BaPt4In4 in P42/nmc by r2SCAN -> interband ε2 (0.5 eV) 91, interband ε2 (0.75 eV) 56, interband ε2 (1 eV) 45, interband ε2 (1.25 eV) 34, interband ε2 (1.5 eV) 24, interband ε2 (2 eV) 15
YCuAuSi2 in I-4m2 by r2SCAN -> interband ε2 (0.5 eV) 1.2, interband ε2 (0.75 eV) 42, interband ε2 (1 eV) 27, interband ε2 (1.25 eV) 23, interband ε2 (1.5 eV) 24, interband ε2 (2 eV) 16
Fe3Rh in Fm-3m by r2SCAN -> interband ε2 (0.5 eV) 43, interband ε2 (0.75 eV) 57, interband ε2 (1 eV) 38, interband ε2 (1.25 eV) 36, interband ε2 (1.5 eV) 29, interband ε2 (2 eV) 25
Sr2Ag2Sn3 in Cmcm by r2SCAN -> interband ε2 (3 eV) 14, interband ε2 (5 eV) 5.4